compound, symmetry, method, result
CeYCl3, "C2/m, monoclinic", r²SCAN+U shifted to the HSE06 gap, refractive index at 589 nm nearly normal to the ac plane 1.94; principal refractive index at 589 nm (6° from a) 1.77; n(589 nm) nearly ⊥ ab 2.43
BaBiBS4, "C2/m, monoclinic", r²SCAN shifted to the HSE06 gap, principal refractive index at 589 nm (33° from a) 2.38; refractive index n for 589 nm light polarised at 22° to the c axis 2.62; n_b(589 nm) 2.95
BiMgSc2O6, "R3, rhombohedral", r²SCAN shifted to the HSE06 gap, ordinary refractive index at 589 nm 2.43; refractive index at 589 nm for light polarized along c 2.07
manganese(III) carbonate (Mn2(CO3)3), "P1, triclinic", r²SCAN+U shifted to the HSE06 gap, refractive index n for 589 nm light polarised at 62° to the c axis 1.76; principal refractive index at 589 nm (17° from a) 1.93; refractive index at 589 nm in a direction 35° from the b axis 2.12
BaSrAg2Te2F2, "P4mm, tetragonal", r²SCAN shifted to the HSE06 gap, ordinary refractive index at 589 nm 2.70; refractive index at 589 nm for light polarized along c 2.60
BaMnS2, Pnma, r²SCAN+rVV10 shifted to the HSE06 gap, refractive index at 589 nm for light polarized along a 2.41; n_b(589 nm) 2.44; refractive index at 589 nm for light polarized along c 2.46
HfI2Br2, "P2/c, monoclinic", r²SCAN+rVV10 shifted to the HSE06 gap, n_b(589 nm) 2.19; principal refractive index at 589 nm (35° from a) 2.26; refractive index n for 589 nm light polarised at 16° to the c axis 2.32
Ba3Hf2Se7, "I4/mmm, tetragonal", r²SCAN+rVV10 shifted to the HSE06 gap, ordinary refractive index at 589 nm 3.35; refractive index at 589 nm for light polarized along c 3.42
Ag5(BF4)F4, I-4, r²SCAN shifted to the HSE06 gap, ordinary refractive index at 589 nm 1.74; refractive index at 589 nm for light polarized along c 1.72
Mg3PN, "Pnma, orthorhombic", r²SCAN shifted to the HSE06 gap, refractive index at 589 nm for light polarized along a 2.98; n_b(589 nm) 2.97; refractive index at 589 nm for light polarized along c 2.96
NbBr5, P-1, r²SCAN+rVV10 shifted to the HSE06 gap, refractive index n for 589 nm light polarised at 43° to the c axis 2.55; principal refractive index at 589 nm (51° from a) 2.70; refractive index at 589 nm in a direction 29° from the b axis 3.03
Sc2TiO5, "Pnma, orthorhombic", r²SCAN shifted to the HSE06 gap, refractive index at 589 nm for light polarized along a 2.18; n_b(589 nm) 2.24; refractive index at 589 nm for light polarized along c 2.12